First-principles data

crystal	space group	functional	remark	net moment [μB/formula unit]
B12Ba8S7	No. 123	r2SCAN+rVV10	-	0.00
Ho2Mn2O7	No. 44	r2SCAN+U	4f moments left out; the magnetic order is undecided	6.00
CrCu3As2	P-4m2	LDA	another spin order may be lower	0.54
Hg2STe	No. 156	r2SCAN+rVV10	-	0.00
Ti4NiSi	P4/mcc	r²SCAN	-	0.00
ZrOs2	I4/mmm	PBE	-	0.00
TiW2O8	C2/c	r²SCAN	-	0.00
HfO6Zr2	No. 14	r²SCAN	-	0.00